With r2SCAN, we obtain for intermetallic Y2Rh5Zn2Sn (space group P4/mbm, No. 127) a states at the Fermi level per eV per atom of its element (Y 4d) of 0.39, a states at the Fermi level per eV per atom of its element (Rh 4d) of 0.53, a states at the Fermi level per eV per atom of its element (Zn 3d) of 0.017, a states at the Fermi level per eV per atom of its element (Sn 5s) of 0.048 and a states at the Fermi level per eV per atom of its element (Sn 5p) of 0.47.